## La4Zn2O [No. 139]
HSE12s results
conventional cell volume (Z = 2): 383.1 Å³

## CsCl3 [No. 166]
r2SCAN results
conventional cell volume (hexagonal axes): 590.1 Å³
number of atoms in the cell: 12
volume per atom: 49.17 Å³

## KPrSiS4 [P21]
r2SCAN results
conventional cell volume (Z = 2): 363.9 Å³

## CuMo3Te3 [No. 176]
r²SCAN+rVV10 results
conventional cell volume (Z = 2): 341.9 Å³

## HfSi2O6 [No. 21]
PBE results
conventional cell volume: 310.1 Å³
number of atoms in the cell: 18

## HfPtSe3Te [No. 1]
r²SCAN+D3(BJ) results
conventional cell volume: 151.6 Å³
number of atoms in the cell: 6

## LaAcF6 [No. 11]
PBEsol results
conventional cell volume: 235.0 Å³
number of atoms in the cell: 16

## TiSnSi2S8 [No. 111]
LDA results
conventional cell volume: 252.8 Å³
number of formula units Z: 1
volume per atom: 21.07 Å³

## PtPdGeSi [No. 6]
PBE results
conventional cell volume (Z = 2): 129.2 Å³

## Y2Ti3Si4 [P21/c]
r2SCAN results
conventional cell volume: 322.4 Å³
number of formula units Z: 2

## Zr3TaNi2 [Fmm2]
SevenNet-0 (machine-learned potential) results
conventional cell volume: 427.4 Å³
number of formula units Z: 4

## KMg7Zn15GaN16 [No. 156]
r²SCANh results
conventional cell volume (40 atoms): 453.6 Å³
volume per atom: 11.34 Å³

## CrMn2SbO6 [P21/c]
PBE+U results
conventional cell volume (20 atoms): 222.0 Å³
volume per atom: 11.10 Å³

## H4P3O2Cl7 [No. 1]
r²SCAN+D4 results
conventional cell volume: 341.9 Å³
number of atoms in the cell: 16

## Cd6SSe4Te [No. 5]
HSE06 results
conventional cell volume: 704.2 Å³
number of formula units Z: 2

## LaPd3B [No. 221]
PET-OMat-S (machine-learned potential) results
conventional cell volume: 85.85 Å³
number of formula units Z: 1
volume per atom: 17.17 Å³

## Gd6CoTe2 [No. 189]
r2SCAN results
conventional cell volume: 247.2 Å³
number of formula units Z: 1

## CaRh2O4 [Pnma]
r2SCAN results
conventional cell volume: 303.2 Å³
number of formula units Z: 4
volume per atom: 10.83 Å³

## TiSi3C4 [P3m1]
PET-OMAD-S (machine-learned potential) results
conventional cell volume: 87.92 Å³
number of formula units Z: 1

## VWO4 [No. 109]
r2SCAN results
conventional cell volume (24 atoms): 260.6 Å³

## CaAg3Al2 [Cmmm]
LDA results
conventional cell volume: 221.1 Å³
number of atoms in the cell: 12
volume per atom: 18.42 Å³

## RbH2SeI [Pmma]
r²SCAN+D3(BJ)-ATM results
conventional cell volume (10 atoms): 320.3 Å³

## TaV3Zr4C4N4 [No. 156]
PBEsol results
conventional cell volume: 174.1 Å³
number of formula units Z: 1

## Cu2Zr7O16 [No. 70]
r2SCAN results
conventional cell volume (200 atoms): 2256 Å³

## Cu2SbTe [No. 187]
r²SCAN+SOC results
conventional cell volume: 79.90 Å³
number of formula units Z: 1
volume per atom: 19.97 Å³

## geikielite (MgTiO3) [R-3]
PET-OMAD-S+D3(BJ) (machine-learned potential) results
conventional cell volume (hexagonal axes): 299.4 Å³
number of atoms in the cell: 30

## Ti3GeC2 [P63/mmc]
vdW-DF3-opt2 results
conventional cell volume: 145.9 Å³
number of formula units Z: 2

## Mg2Ge2O4(O2) [No. 5]
r2SCAN results
conventional cell volume (20 atoms): 262.2 Å³

## W5MoN6 [No. 187]
r2SCAN results
conventional cell volume (12 atoms): 122.9 Å³

## HfZrGe2 [P4/mmm]
PBEsol results
conventional cell volume: 78.26 Å³
number of formula units Z: 1
volume per atom: 19.57 Å³

## Sr5Ge3 [No. 140]
r²SCAN+rVV10 results
conventional cell volume (32 atoms): 1036 Å³

## LaCo4B4 [No. 86]
r²SCAN+rVV10 results
conventional cell volume: 188.0 Å³
number of formula units Z: 2